First-principles data

LDA predicts that triclinic selenium monosulfide (space group P1, No. 1) (at 3 GPa) has a hole mass (harmonic mean over directions) of 0.380 m_e.

MS1 predicts that Ca4TeO3 (space group Pm-3m) has a hole mass (harmonic mean over directions) of 0.591 m_e.

r2SCAN predicts that CaCdC2O6 (space group R-3) has a hole mass (harmonic mean over directions) of 2.054 m_e.

r2SCAN+D3(BJ)-ATM gives K3Mg2F7 (space group I4/mmm) a hole mass (harmonic mean over directions) of 3.501 m_e.

r2SCAN+D3(BJ) gives trigonal bismuth selenobromide (space group P3m1, No. 156) a hole mass (harmonic mean over directions) of 1.011 m_e.

r2SCAN predicts that tetragonal Zr2Pd2AlSb (space group I-42d, No. 122) (remark: doubtful) has a hole mass (harmonic mean over directions) of 0.914 m_e.

r2SCAN gives rhombohedral ordered In0.25Sc0.75N (space group R3m, No. 160) ((0001) biaxial strain, ε = +2.4%) a hole mass (harmonic mean over directions) of 0.667 m_e, an energy relative to the unstrained cell of 13.52 meV/atom and a mean in-plane stress, positive in tension of 6.125 GPa.

PBEsol gives monoclinic ordered PbCdS1.5Te0.5 (space group Cm, No. 8) a hole mass (harmonic mean over directions) of 0.458 m_e, a shear modulus (Hill average) of 18.59 GPa, a Young's modulus (Hill average) of 50.07 GPa, a Poisson's ratio (Hill average) of 0.347 and a longitudinal speed of sound in a polycrystal of 3.305 km/s.

r2SCAN+D3(BJ)-ATM predicts that triclinic C10H6Te2 (space group P-1, No. 2) (at 0.5 GPa) has a hole mass (harmonic mean over directions) of 1.618 m_e.

PBEsol gives monoclinic scandium niobate (space group C2/c, No. 15) (remark: doubtful) a hole mass (harmonic mean over directions) of 2.259 m_e.

PBEsol predicts that rhombohedral BaAl2TiO6 (space group R3, No. 146) (67% unlike-species pairs, R3 ordering) (remark: doubtful) has a hole mass (harmonic mean over directions) of 2.088 m_e.

AM05 predicts that cubic BaPO3 (space group Fm-3m, No. 225) has a hole mass (harmonic mean over directions) of 0.817 m_e.